First-principles data

formula & symmetry & theory & number of electrons outside the atoms per formula unit \\
\hline
Ba6Ga2O & P21/c & r2SCAN & 0.34 \\
fcc Nd & Fm-3m, No. 225 & r2SCAN & 0.03 \\
Li2Ca3N6 & Pmma & r2SCAN & 0.37 \\